Task: estimate the DFT (PBEsol) result for monoclinic Sn$_{8}$S$_{4}$SeTe$_{3}$ (space group C2/m).
Answer: unit cell volume 849.5 Å³ and number of formula units Z 2